Computed values

Compound	Symmetry	Theory	Result
FeNbGe$_{2}$	P4/nmm	r2SCAN	volume of the unit cell 122.3 Å³; number of formula units Z 2; volume per atom 15.29 Å³
YCuAl$_{5}$	P4/mmm	PBEsol	conventional cell volume (7 atoms) 122.6 Å³
Cs$_{4}$Sn$_{3}$PbI$_{12}$	Im-3m	optB88-vdW	unit cell volume (Z = 2) 2028 Å³; volume per atom 50.69 Å³
Mg3Cu2Zn2P4	P-3m1	PET-MAD-S 1.6 (machine-learned potential)	unit cell volume (Z = 1) 178.5 Å³; volume per atom 16.23 Å³